When In6TiZr5 in Immm is calculated with r2SCAN, the bulk elastic modulus is 98 GPa.

When In3YLa5 in P63/mcm is calculated with r2SCAN, the bulk elastic modulus is 39 GPa.

We ran PET-OMat-S (machine-learned potential) on PtNiHf4Si6 in Fmm2 and found that its bulk elastic modulus is 157 GPa.

When NbMnRhAl in F-43m is calculated with PBEsol, the bulk elastic modulus is 226 GPa.